{"formula": "NaLiTaNbO6", "sg": "R3, rhombohedral", "xc": "LDA", "unit cell volume (hexagonal axes) [Å³]": 328.2, "number of atoms in the cell": 30}
{"formula": "CuAl2SeTe3", "sg": "P1, triclinic", "xc": "MACE-MPA-0 (machine-learned potential)", "unit-cell volume [Å³]": 203.8, "number of atoms in the cell": 7}
{"formula": "parascandolaite (KMgF3)", "xc": "PBE", "volume of the conventional unit cell (5 atoms) [Å³]": 66.50}
{"formula": "LiNbO3-type ZnSnO3", "xc": "r²SCANh", "cell volume (hexagonal axes, 30 atoms) [Å³]": 333.9}
{"formula": "CsRb3Br3I", "sg": "Amm2, orthorhombic", "xc": "PBEsol", "cell volume V [Å³]": 703.0, "number of formula units Z": 2, "volume per atom [Å³]": 43.94}
{"formula": "LaH2I", "sg": "P-3m1", "xc": "r²SCAN+D3(BJ)", "unit cell volume [Å³]": 166.4, "number of formula units Z": 2}
{"formula": "SnGe2Te3", "sg": "Cm, monoclinic", "xc": "HSE06", "volume of the conventional unit cell [Å³]": 354.5, "number of atoms in the cell": 12}
{"formula": "KU2Te6", "sg": "Immm, orthorhombic", "xc": "MACE-MPA-0 (machine-learned potential)", "volume of the conventional unit cell (18 atoms) [Å³]": 614.6}